Task: estimate the r2SCAN result for TiMn2Ga4 (I4/mmm).
Answer: absolute value of eQV_zz/h at the manganese nucleus 46.6 MHz, maximum manganese nuclear quadrupole resonance (NQR) frequency 14.0 MHz, Vzz at the Ga nucleus -5.07 ×10²¹ V/m², asymmetry parameter of the electric field gradient at Ga 0.56, absolute value of eQV_zz/h at the gallium nucleus 21.0 MHz and maximum gallium nuclear quadrupole resonance (NQR) frequency 11.0 MHz